When Au6AlGe2 (C2/m) is calculated with r²SCAN, the unit cell volume (Z = 2) is 327.4 Å³. When PtBi (Pmma) is calculated with optB86b-vdW, the unit cell volume is 184.2 Å³ and the number of formula units Z is 4. We ran r2SCAN+D4 on orthorhombic silicon diarsenide and found that its unit cell volume (Z = 8) is 562.6 Å³. We ran r²SCAN on TiTa2O8 (F222) and found that its unit cell volume (Z = 4) is 529.8 Å³. When Ca2SrTeO6 (R-3) is calculated with MACE-MPA-0+D3(BJ) (machine-learned potential), the unit cell volume (hexagonal axes) is 431.1 Å³ and the number of formula units Z is 3. We ran LDA on Mo2ZrSe8 (P-3m1) and found that its unit cell volume (11 atoms) is 286.7 Å³. When AuYSe2 (C2/m) is calculated with PET-OMAD-S (machine-learned potential), the unit cell volume (Z = 2) is 234.4 Å³. We ran HSE06+D3(BJ) on Pt3ZrS3Se5 (Pm) and found that its unit cell volume is 242.0 Å³ and its number of formula units Z is 1.